Computed values

crystal & space group & case & method & result \\
\hline
Zn5Ni4Co & P4/mmm, tetragonal & - & r²SCAN & electric field gradient (EFG) Vzz at cobalt nuclei -0.71 ×10²¹ V/m²; Co quadrupolar asymmetry parameter ηQ 0.00; absolute value of eQV_zz/h at the cobalt nucleus 7.21 MHz; highest Co NQR frequency 1.55 MHz \\
rock-salt yttrium(III) nitride & - & -3% strain applied along the [001] axis & PBEsol & elastic strain energy 14.69 meV/atom; σ (uniaxial, tension positive) -11.38 GPa \\
Sn2Sr3O7 & I4/mmm, tetragonal & CB electrons & r2SCAN + SOC & thermopower S with 1e+18 carriers/cm³ at 600 K -451 μV K⁻¹; thermopower S with 1e+19 carriers/cm³ at 600 K -257 μV K⁻¹; thermopower S with 1e+20 carriers/cm³ at 600 K -97 μV K⁻¹ \\
Pd2RuMg8 & Immm, orthorhombic & - & r²SCAN & real part of the dielectric constant at a wavelength of 633 nm -5.3; ε″(633 nm) 19 \\